Computed values

1. W7Mo [R-3m]: r²SCAN density of states at the Fermi energy 0.37 per eV per atom